Calculated properties

HSE06 run on calcium molybdenum oxide (Ca₂Mo₃O₈) in #186 finished: calculated E_g = 1.83 eV
HSE06 run on silver palladium iridium fluoride (Ag₂PdIrF₈) in #2 finished: calculated E_g = 1.73 eV
TPSSh run on SrO2 in Pnma, +0.8% biaxial strain in the (001) plane finished: calculated E_g = 4.06 eV
HSE06 run on BaEuI₂F₂ in #99 finished: calculated E_g = 3.38 eV
HSE06 run on ordered RaBr₀.₅Cl₁.₅ in #115 finished: calculated E_g = 6.02 eV
HSEsol run on calcium lithium indium sulfide (CaLi₂InS₄) in #121 finished: calculated E_g = 0.00 eV
vdW-DF-cx run on solid hydrogen peroxide (HO) in P41212, at 2 GPa finished: calculated E_g = 4.27 eV
G0W0 with spin-orbit coupling run on silver magnesium indium telluride (AgMgInTe₃) in #8 finished: calculated E_g = 1.35 eV
HSE06 run on lithium manganese iron fluoride (LiMnFeF₆) in #150 finished: calculated E_g = 3.16 eV
HSE06 run on w-BN finished: calculated E_g = 6.53 eV [measured: BN (hexagonal (α-BN), P63/mmc): band gap = 6.0 eV (approximate)]
PBEsol+DMFT run on zirconium molybdenum carbide (ZrMo₂C₂) in #71 finished: calculated E_g = 0.00 eV
GGA-PBEsol run on sodium gallium iodide (Na₂GaI₃) in #15 finished: calculated E_g = 2.40 eV
HSE06 run on TcMn₃Po₄ in #50 finished: calculated E_g = 1.09 eV
r²SCAN run on intermetallic Sr₃Pt₂Sn₂ in #57 finished: calculated E_g = 0.00 eV
r²SCAN run on LaSiF₇ in #11 finished: calculated E_g = 6.82 eV
HSE06 run on Li2MgPuO4 in I-4m2 finished: calculated E_g = 3.73 eV